First-principles data

DFT (r2SCAN) run on Ag2ZnAl3 (space group No. 194) finished: Re(ε) at 633 nm = -26, ε″(633 nm) = 26